First-principles data

Within r²SCAN, Pt2NiIn (space group P4/mmm) is found to have a maximum local moment m_max of 0.71 μB, a μ0M of 0.16 T, an absolute value of the spin polarization at EF of 54 % and a min(E_non-FM) − EFM of 7 meV per magnetic atom.